Simulation summary

When Bi2FeScO6 (bismuth iron scandium oxide) in P4/mmm is calculated with SCAN (remark: another spin order may be lower), the magnetic moment is 1.90 μB/formula unit. We ran HSEsol on Ge(TeO3)2 in P21/c and found that its net moment per formula unit is 0.00 μB. When LiPrSb (lithium praseodymium antimonide) in P4/nmm is calculated with r²SCAN (remark: 4f moments left out), the total spin moment is 0.00 μB/formula unit. We ran HSE06 on CuGeAsS in R3m and found that its total spin moment is 0.00 μB per formula unit. When Ti2Nb2S5 (titanium niobium sulfide) in P63/mmc is calculated with r2SCAN+rVV10, the total spin moment is 0.00 μB/formula unit. We ran HSE06 on alpha-Ga2O3 in R-3c and found that its magnetic moment is 0.00 μB per formula unit. We ran PBEsol on Ba4Mn4Sn3Ge in I4mm (remark: not the ground state) and found that its net moment m per formula unit is 15.45 Bohr magnetons. We ran r²SCAN on CaNiAs2 (calcium nickel arsenide) in P21/m and found that its magnetic moment per formula unit is 0.00 μB.